DFT results

## Hf$_{2}$Mn$_{3}$Ni in P6$_{3}$/mmc
DFT (PBE) results
net magnetic moment: 0.00 μB/formula unit